Calculated properties

formula & symmetry & case & theory & remark & result \\
\hline
La6Au5Sn & Cmmm & - & r2SCAN & - & bare Drude plasma energy 3.21 eV; minimum unscreened plasma energy over polarizations 3.13 eV; lowest bulk plasmon energy 11.67 eV; quasi-static Q_LSPR (−ε_1/ε_2) at 633 nm 0.49; percentage of solar radiation absorbed by an opaque slab 38 %; visible light transmittance of a 10 nm film 35 % \\
SrC8 & P6/mmm & - & r2SCAN & - & visible light transmittance of a 10 nm film 80 %; hyperbolic window width 1.07 eV; mean ε2 over 800–2500 nm (interband only, no Drude term) 7.7 \\
TiH2 on 6H-SiC(0001) & - & - & r2SCAN with HSE06 band edges & this method failed its lab check & n-type barrier height 0.21 eV; p-type barrier height 2.70 eV \\
α-boric oxide & - & B 1s core level, reference: ZrB2, in space group 191 & r2SCAN & - & BE relative to the VBM 189.32 eV; core-level shift 1.42 eV; initial-state contribution to the binding energy shift -1.88 eV; core-hole screening contribution to the binding energy shift 3.29 eV \\
triclinic BaAg2GeSe3S & P1 & - & r2SCAN+rVV10 & - & E_f -0.86 eV/atom \\
MoSe2(0001) on a SrTiO3(100) substrate & - & - & r2SCAN+rVV10 & - & work per unit area to separate the interface into two free surfaces 0.502 J/m²; shortest nearest-neighbor distance across the interface 2.99 Å; potential step due to the interface dipole -0.151 eV \\
BaAg2S2 & P-3m1 & holes & HSE06 + SOC & - & maximum PF/τ at 300 K 18 ×10¹⁰ W/(m K² s); maximum PF/τ at 600 K 52 ×10¹⁰ W/(m K² s); maximum PF/τ at 900 K 83 ×10¹⁰ W/(m K² s) \\
orthorhombic La3Rh2CdGa2 & Amm2 & - & PBEsol+DMFT & - & maximum long-time d-shell magnetic moment in the paramagnetic phase 0.044 μ_B; largest instantaneous d-electron local moment 1.177 μ_B; quasiparticle mass enhancement factor m*/m_b 1.029 \\
tetragonal TaIr2Ga & I4/mmm & - & PET-OMat-S (machine-learned potential) & - & lowest q = 0 optical phonon frequency ν_opt (minus sign if imaginary) 94.76 1/cm \\
zinc-blende InP & F-43m & Be on In's site next to O on P's site & r2SCAN & - & metastable trap level E_t − E_v (+1/+2) 0.47 eV \\
orthorhombic Ag2MgInF7 & Imma & - & r2SCAN + SOC & - & energy separation of the spin-split valence bands 0.00 meV; k-linear spin-splitting coefficient of the valence band 0.00 eV Å; conduction-band spin splitting 0.00 meV; coefficient α of the linear-in-k spin splitting in the conduction band 0.00 eV Å \\
RhVO4 & Cmcm & at 600 K & r2SCAN & - & frequency below which phonons contribute 50% of κ_L in 100 nm grains 101 1/cm; frequency below which phonons contribute 90% of κ_L in 100 nm grains 274 1/cm \\